Calculated properties

crystal, space group, system, method, remark, result
ε-Fe2N-type ditungsten carbide, -, dilute scandium incorporated on the tungsten sublattice, r²SCAN, -, heat of solution at saturation -0.38 eV; change of volume 2.8 Å³ per solute atom
hexagonal GaPtTh, P-62m, isolated Sb solute atom, r²SCAN, it replaces Ga, heat of solution at saturation 0.82 eV; change of volume 8.8 Å³ per solute atom
Nb5Te4, I4/m, dilute Mn solute, r²SCAN, it replaces Nb, heat of solution at saturation 0.42 eV; change of volume -0.5 Å³ per solute atom; solute moment 3.9 μB
orthorhombic Ru2Si, Pnma, isolated W solute atom, r²SCAN, it replaces Si, heat of solution at saturation 0.19 eV; change of volume 5.0 Å³ per solute atom
L12 Pt3Ti, Pm-3m, isolated Cu solute atom, r²SCAN, it replaces Ti, heat of solution at saturation -0.82 eV; change of volume -3.3 Å³ per solute atom
hexagonal GaN2Ti3, P63/mmc, isolated Cu solute atom, r²SCAN, it replaces Ga, heat of solution at saturation 0.52 eV; change of volume -0.4 Å³ per solute atom
alpha′-CoFe, -, isolated Ni solute atom, r²SCAN, it replaces Co, heat of solution at saturation 0.34 eV; change of volume 0.2 Å³ per solute atom; solute moment 1.0 μB
CsCl-type HfRh, -, isolated Sr solute atom, r²SCAN, it replaces Hf, heat of solution at saturation 1.07 eV; change of volume 12.0 Å³ per solute atom
SnGe3, P-4m2, dilute P solute, r²SCAN, it replaces Ge, heat of solution at saturation 0.48 eV; change of volume 1.9 Å³ per solute atom
tetragonal tungsten digermanide (WGe2), I4/mmm, isolated Zr solute atom, r²SCAN, it replaces W, heat of solution at saturation 0.68 eV; change of volume 8.2 Å³ per solute atom
cubic As7Re3, Im-3m, isolated Mo solute atom, r²SCAN, it replaces Re, heat of solution at saturation -0.72 eV; change of volume 0.0 Å³ per solute atom
tetragonal Ge2Ni2Y, I4/mmm, dilute boron incorporated on the germanium sublattice, r²SCAN, -, heat of solution at saturation 0.49 eV; change of volume -11.0 Å³ per solute atom
L12 FeNi3, -, isolated La solute atom, r²SCAN, it replaces Fe, heat of solution at saturation 2.80 eV; change of volume 16.1 Å³ per solute atom
413 MAX phase AlN3Ti4, -, isolated Co solute atom, r²SCAN, it replaces Al, heat of solution at saturation 1.50 eV; change of volume -1.7 Å³ per solute atom; solute moment 2.0 μB
hexagonal GaMnPt, P63/mmc, isolated Zr solute atom, r²SCAN, it replaces Mn, heat of solution at saturation 0.53 eV; change of volume 7.4 Å³ per solute atom
Ca5Zn3, I4/mcm, dilute Sn solute, r²SCAN, it replaces Zn, heat of solution at saturation 0.04 eV; change of volume 3.3 Å³ per solute atom